First-principles data

We ran MACE-MPA-0 (machine-learned potential) on rock-salt TiC (Fm-3m) (+2.25% shear strain between [110] and [001]) and found that its lowest optical-branch frequency at the BZ center (negative for an imaginary mode) is 459.2 cm^-1. When trigonal ordered In₀.₅Al₀.₅N (P3m1) (at 6 GPa) is calculated with PET-OMat-S (machine-learned potential), the lowest optical-branch frequency at the BZ center (negative for an imaginary mode) is 143.2 cm^-1. We ran DFT (PBEsol) on antifluorite Rb₂Se (-2.25% biaxial strain in the (001) plane) and found that its lowest optical-branch frequency at the BZ center (negative for an imaginary mode) is 77.95 cm^-1, its average κ_L at 300 K is 2.341 W m-1 K-1, its phonon thermal conductivity perpendicular to the c-axis at 300 K is 2.247 W m-1 K-1, its c-axis phonon thermal conductivity κ_ph at T = 300 K is 2.529 W m-1 K-1 and its orientation-averaged phonon thermal conductivity at 300 K for isotopically pure material is 2.355 W m-1 K-1. We ran DFT (PBEsol) on NaAsCO (R3m) and found that its lowest optical-branch frequency at the BZ center (negative for an imaginary mode) is 10.60 cm^-1, its average high-frequency dielectric constant is 2.587, its polarization-averaged long-wavelength refractive index is 1.608 and its birefringence (n_e − n_o) is 0.152. When Heusler LiAg₂Sn is calculated with DFT (r2SCAN), the lowest optical-branch frequency at the BZ center (negative for an imaginary mode) is 82.72 cm^-1. We ran DFT (PBEsol) on cubic Ca₃PCl₃ (Pm-3m) (+3% biaxial strain in the (001) plane) and found that its lowest optical-branch frequency at the BZ center (negative for an imaginary mode) is 72.12 cm^-1, its average κ_L at 300 K is 3.170 W m-1 K-1, its phonon thermal conductivity perpendicular to the c-axis at 300 K is 2.737 W m-1 K-1, its c-axis phonon thermal conductivity κ_ph at T = 300 K is 4.037 W m-1 K-1 and its orientation-averaged phonon thermal conductivity at 300 K for isotopically pure material is 3.211 W m-1 K-1. When tetragonal ordered RuGe₀.₅Si₀.₅ (P4/mmm) is calculated with DFT (PBEsol), the lowest optical-branch frequency at the BZ center (negative for an imaginary mode) is 118.5 cm^-1, the e-ph resistivity at 300 K (I ∥ ab) is 4.580 μΩ·cm, the c-axis electron-phonon resistivity at 300 K is 5.923 μΩ·cm, the dimensionless electron–phonon coupling λ_el-ph is 0.164 and the electron mean free path at 300 K is 33.79 nm. We ran PET-OMAD-S (machine-learned potential) on tetragonal TiAl₂Ru₃ (P4/mmm) and found that its lowest optical-branch frequency at the BZ center (negative for an imaginary mode) is 119.2 cm^-1. We ran MACE-MPA-0 (machine-learned potential) on orthorhombic Tl₂OsCl₃Br₃ (Fmm2) and found that its lowest optical-branch frequency at the BZ center (negative for an imaginary mode) is -25.65 cm^-1. When hexagonal AuAg₂Sn (P-6m2) is calculated with DFT (r2SCAN), the lowest optical-branch frequency at the BZ center (negative for an imaginary mode) is 39.89 cm^-1 and the electron mean free path at 300 K is 6.638 nm. When cubic Ru₂CuAl (Fm-3m) is calculated with PET-MAD-S 1.6 (machine-learned potential), the lowest optical-branch frequency at the BZ center (negative for an imaginary mode) is 138.8 cm^-1. When HgZnTe2 (P3m1) is calculated with DFT (PBEsol) (remark: doubtful), the lowest optical-branch frequency at the BZ center (negative for an imaginary mode) is 10.83 cm^-1. We ran DFT (PBEsol) on hexagonal ordered Hf₀.₅Zr₀.₅N (P-6m2) and found that its lowest optical-branch frequency at the BZ center (negative for an imaginary mode) is 157.7 cm^-1, its e-ph resistivity at 300 K (I ∥ ab) is 27.64 μΩ·cm, its c-axis electron-phonon resistivity at 300 K is 7.692 μΩ·cm, its dimensionless electron–phonon coupling λ_el-ph is 0.346 and its electron mean free path at 300 K is 9.744 nm. We ran DFT-LDA on Heusler YAu₂In and found that its lowest optical-branch frequency at the BZ center (negative for an imaginary mode) is 71.30 cm^-1. When cubic YPtP (F-43m) is calculated with PET-OMAD-S (machine-learned potential), the lowest optical-branch frequency at the BZ center (negative for an imaginary mode) is 122.2 cm^-1. We ran DFT (PBEsol) on Ta2VCN2 (P3m1) and found that its lowest optical-branch frequency at the BZ center (negative for an imaginary mode) is 121.6 cm^-1, its e-ph resistivity at 300 K (I ∥ ab) is 16.59 μΩ·cm, its c-axis electron-phonon resistivity at 300 K is 150.8 μΩ·cm, its dimensionless electron–phonon coupling λ_el-ph is 0.307 and its electron mean free path at 300 K is 5.552 nm.